Simulation summary

Calculations on NiLa₂GeN (space group P2₁/m, No. 11) with r2SCAN yield a bulk elastic modulus of 88 GPa.
Calculations on YFe₅Ge (yttrium iron germanide) (space group P4/nmm, No. 129) with r2SCAN yield a bulk elastic modulus of 117 GPa.
Calculations on NiKPS₄ (space group P4₂/mnm, No. 136) with r²SCAN+rVV10 yield a bulk elastic modulus of 21 GPa.
With r2SCAN, we obtain for Mn₂AsTe (space group P-6m2, No. 187) a bulk elastic modulus of 64 GPa.